Simulation summary

(001) Sr2Ti2O5 surface [P4/mmm]
functional: r2SCAN
adsorption energy of whole H2 in r2SCAN: -0.09 eV